crystal  space group  functional  remark  B/G  vl [km/s]  transverse acoustic velocity [km/s]  average acoustic velocity [km/s]  Debye temperature θD [K]  minimum lattice thermal conductivity [W/m-K]
titanium tetrafluoride  No. 14  r2SCAN+rVV10  -  1.29  4.13  2.55  2.81  363  0.97
SrSb  P63/mmc  r2SCAN+rVV10  metallic, and in good metals electrons carry most of the heat  1.77  3.73  2.12  2.36  211  0.40
Ni(IO3)2·2H2O  No. 61  r2SCAN+rVV10  -  1.70  3.51  2.01  2.24  293  0.81
CuRhF6  R-3  r²SCAN  -  1.44  4.56  2.74  3.03  400  1.1